| Formula | Space group | System | Method | Remark | Conduction-band effective mass [m₀] |
|---|---|---|---|---|---|
| K4SSe | C2/m | - | HSE06 | - | 0.29 |
| C10H8N2 | P21/c | - | r²SCAN+rVV10 | - | 4.50 |
| Rb2PdBi2 | #63 | - | r²SCAN+rVV10 | - | 0.18 |
| Zn3CdGa2N2O4 | P1 | -1.5% uniaxial strain along [100] | PBEsol | - | 0.13 |
| Ge5Te4S | Imm2 | - | r²SCAN+rVV10 | - | 0.38 |
| ordered Mg0.5Cd0.5Te0.25S0.75 | #6 | - | PBEsol | doubtful: it relaxed to a cell whose proportions differ from the given one's by over 8% | 0.17 |
| C22H18Br2N2O8 | C2/m | - | r²SCAN+rVV10 | - | 4.60 |
| K2TaBr2Cl4 | #12 | - | r²SCAN+rVV10 | - | 3.60 |